Simulation summary

Task: estimate the DFT-r2SCAN result for Sr2Au4Ga3Sn [P-4m2].
Answer: unit cell volume (10 atoms) 222.8 Å³

Q: What does DFT-PBE give for hexagonal TmRhSn [P-62m, hexagonal]?
A: The unit-cell volume is 186.0 Å³ and the number of formula units Z is 3.

Task: estimate the HSEsol result for orthorhombic RbNaCdTe2 [Cccm, orthorhombic].
Answer: unit cell volume (Z = 4) 700.4 Å³ and volume per atom 35.02 Å³

Q: What does r²SCAN+D3(BJ) give for tetragonal Zr3Se2 [I4/mmm, tetragonal]?
A: The volume of the unit cell (10 atoms) is 214.5 Å³.